DFT results

When BaPt2Al4Sn in P4mm is calculated with r²SCAN, the filled d-band upper edge position is -2.36 eV.
When BaPdSn<sub>2</sub> in Cmcm is calculated with r²SCAN, the filled d-band upper edge position is -1.98 eV.